Task: estimate the HSE06 result for HfVPd2Si4 [P4/mmm].
Answer: unit cell volume (Z = 1) 114.4 Å³